DFT results

At the HSE06 level, a Ho atom occupying a K lattice site (Ho_K) in Rb2K2OI2 (I4/mmm) (remark: further charges may be stable; 4f levels left out) shows a transition level ε(+2/+1) measured from the VBM of 1.53 eV, a transition level ε(+2/+1) measured down from the CBM of 0.91 eV, a transition level ε(+1/0) measured from the VBM of 2.02 eV and a transition level ε(+1/0) measured down from the CBM of 0.42 eV. According to DD-RSH-CAM, a Si atom occupying a P lattice site (Si_P) in Ca5P8 (C2/m) (site multiplicity 4, Wyckoff letter i, coordinates 0.45, 0, 0.34) (remark: further charges may be stable) has a transition level ε(+1/-1) measured from the VBM of 0.17 eV and a transition level ε(+1/-1) measured down from the CBM of 1.82 eV. At the DD-RSH-CAM level, N vacancy in Ga3AlN4 (Cm) (site 2a at 0.44 0 0.77) shows a transition level ε(+3/+2) measured from the VBM of 0.80 eV, a transition level ε(+3/+2) measured down from the CBM of 3.47 eV, a transition level ε(+2/+1) measured from the VBM of 0.85 eV, a transition level ε(+2/+1) measured down from the CBM of 3.41 eV, a transition level ε(+1/0) measured from the VBM of 3.75 eV and a transition level ε(+1/0) measured down from the CBM of 0.51 eV. According to HSE06, Cl on O's site in La4Bi2O9 (P1) (site 1a at 0.17 0.6 0.58) has a transition level ε(+1/-1) measured from the VBM of 2.42 eV and a transition level ε(+1/-1) measured down from the CBM of 1.18 eV. At the r2SCAN with HSE06 band edges level, a Gd atom occupying a Ca lattice site (Gd_Ca) in SrCaO2 (I4_1/amd) (remark: further charges may be stable; 4f levels left out) shows a transition level ε(+1/0) measured from the VBM of 5.00 eV and a transition level ε(+1/0) measured down from the CBM of 0.02 eV. According to r2SCAN+rVV10 with HSE06 band edges, a Fe atom occupying a Mo lattice site (Fe_Mo) in 3R-molybdenum diselenide has a transition level ε(+1/0) measured from the VBM of 0.33 eV, a transition level ε(+1/0) measured down from the CBM of 1.08 eV, a transition level ε(0/-1) measured from the VBM of 0.63 eV, a transition level ε(0/-1) measured down from the CBM of 0.78 eV, a transition level ε(-1/-2) measured from the VBM of 1.08 eV and a transition level ε(-1/-2) measured down from the CBM of 0.33 eV. According to r2SCAN with HSE06 band edges, a Ga vacancy defect (Vac_Ga) in AgZn3GaS5 (P1) (site at 0.01 0.19 0.6, multiplicity 1, Wyckoff letter a) (remark: further charges may be stable) has a transition level ε(+2/+1) measured from the VBM of 0.15 eV, a transition level ε(+2/+1) measured down from the CBM of 2.70 eV, a transition level ε(+1/-1) measured from the VBM of 0.91 eV, a transition level ε(+1/-1) measured down from the CBM of 1.94 eV, a transition level ε(-2/-3) measured from the VBM of 1.83 eV and a transition level ε(-2/-3) measured down from the CBM of 1.03 eV. At the HSE06 level, interstitial Bi (Bi_i) in bismuth selenite (P2_1/c) (remark: further charges may be stable) shows a transition level ε(+3/+1) measured from the VBM of 2.61 eV, a transition level ε(+3/+1) measured down from the CBM of 2.17 eV, a transition level ε(+1/-1) measured from the VBM of 2.92 eV, a transition level ε(+1/-1) measured down from the CBM of 1.86 eV, a transition level ε(-1/-2) measured from the VBM of 3.82 eV and a transition level ε(-1/-2) measured down from the CBM of 0.95 eV. At the PBE0 level, B on Si's site in Si2N2O (Cmc21) shows a transition level ε(+1/0) measured from the VBM of 0.65 eV and a transition level ε(0/-1) measured from the VBM of 1.47 eV. At the HSE06 level, a F atom occupying a S lattice site (F_S) in CuScHfS4 (Imma) (site multiplicity 8, Wyckoff letter i, coordinates 0.24, 0.25, 0.01) (remark: further charges may be stable) shows a transition level ε(+1/0) measured from the VBM of 0.90 eV and a transition level ε(+1/0) measured down from the CBM of 0.00 eV. At the HSE06 level, a pair made of a Ge atom occupying a Si lattice site and the H interstitial (Ge_Si–H_i) in beta-silicon nitride (P6_3/m) shows a transition level ε(+1/-1) measured from the VBM of 3.02 eV and a transition level ε(+1/-1) measured down from the CBM of 2.76 eV. At the HSE06 level, a Si vacancy defect (Vac_Si) in Cu2CdSiTe2Se2 (Fmm2) shows a transition level ε(-2/-3) measured from the VBM of 1.09 eV and a transition level ε(-2/-3) measured down from the CBM of 0.09 eV. At the r2SCAN+rVV10 with HSE06 band edges level, a F atom occupying a Te lattice site (F_Te) in silver gallium telluride (I-42d) shows a transition level ε(+1/-1) measured from the VBM of 0.60 eV and a transition level ε(+1/-1) measured down from the CBM of 0.65 eV. According to HSE06, interstitial N (N_i) in hafnium(IV) nitride (C2/m) (remark: further charges may be stable) has a transition level ε(+3/+2) measured from the VBM of 0.53 eV, a transition level ε(+3/+2) measured down from the CBM of 1.36 eV, a transition level ε(+2/+1) measured from the VBM of 0.89 eV, a transition level ε(+2/+1) measured down from the CBM of 0.99 eV, a transition level ε(+1/0) measured from the VBM of 0.96 eV and a transition level ε(+1/0) measured down from the CBM of 0.93 eV. According to r2SCAN+rVV10 with HSE06 band edges, Al on Mg's site in MgCdSe2 (P3m1) has a transition level ε(+1/0) measured from the VBM of 2.33 eV and a transition level ε(+1/0) measured down from the CBM of 0.04 eV. According to r2SCAN with HSE06 band edges, an O-on-Cl antisite defect (O_Cl) in matlockite-type neodymium oxychloride (remark: 4f levels left out) has a transition level ε(+2/+1) measured from the VBM of 0.59 eV, a transition level ε(+2/+1) measured down from the CBM of 5.47 eV, a transition level ε(+1/0) measured from the VBM of 1.82 eV, a transition level ε(+1/0) measured down from the CBM of 4.25 eV, a transition level ε(0/-1) measured from the VBM of 2.44 eV and a transition level ε(0/-1) measured down from the CBM of 3.63 eV. At the HSE06 level, C on O's site in Ge3O4 (P42/mbc) (site 8h at 0.1 0.62 0) (remark: further charges may be stable) shows a transition level ε(0/-1) measured from the VBM of 1.04 eV, a transition level ε(0/-1) measured down from the CBM of 2.14 eV, a transition level ε(-1/-2) measured from the VBM of 1.35 eV and a transition level ε(-1/-2) measured down from the CBM of 1.83 eV. At the r2SCAN with HSE06 band edges level, the H interstitial (H_i) in HgCdO2 (C2/m) (remark: The perfect crystal gains by a distortion that a defect or a carrier set off in another calculation, so it is probably unstable at 0 K, and these numbers are for the undistorted form) shows a transition level ε(+1/0) measured from the VBM of 1.86 eV and a transition level ε(+1/0) measured down from the CBM of 0.07 eV. According to r2SCAN with HSE06 band edges, an O vacancy defect (Vac_O) in Mg2(BO3)F (Pnma) (4c site (0.03, 0.25, 0.86)) (remark: further charges may be stable) has a transition level ε(+2/+1) measured from the VBM of 2.79 eV, a transition level ε(+2/+1) measured down from the CBM of 3.75 eV, a transition level ε(+1/0) measured from the VBM of 3.40 eV, a transition level ε(+1/0) measured down from the CBM of 3.14 eV, a transition level ε(0/-1) measured from the VBM of 6.25 eV and a transition level ε(0/-1) measured down from the CBM of 0.29 eV. According to HSE06, a C atom occupying an O site (C_O) in amorphous Si33.33O66.67 (mean across sites) (remark: this method failed its lab check; a learned potential made the glass; HSE06 spreads holes too much in silica) has a transition level ε(-1/-2) measured from the VBM of 6.65 eV and a transition level ε(-1/-2) measured down from the CBM of 0.84 eV. According to r2SCAN with HSE06 band edges, interstitial H in BiScO3 (R3c) has a transition level ε(+1/-1) measured from the VBM of 3.12 eV and a transition level ε(+1/-1) measured down from the CBM of 1.17 eV. At the DD-RSH-CAM level, La on Ta's site in B-Ta2O5 (C2/c) shows a transition level ε(0/-2) measured from the VBM of 2.33 eV and a transition level ε(0/-2) measured down from the CBM of 3.37 eV. According to HSE06, an Al atom occupying a C lattice site (Al_C) in 24R-silicon carbide (R3m) (site at 0 0 0.24, multiplicity 3, Wyckoff letter a) (remark: further charges may be stable) has a transition level ε(0/-1) measured from the VBM of 2.16 eV and a transition level ε(0/-1) measured down from the CBM of 0.45 eV. Experiment gives SiC (6H, P63mc) a defect level above the valence band of 239 meV (for Al, shallow acceptor). Experiment gives SiC (phase not stated) a defect level above the valence band of 0.275 eV (for Al, acceptor). At the HSE06 level, a Ni atom occupying a Mg lattice site (Ni_Mg) in Mg3HgTe4 (P-43m) shows a transition level ε(0/-1) measured from the VBM of 1.49 eV and a transition level ε(0/-1) measured down from the CBM of 0.50 eV.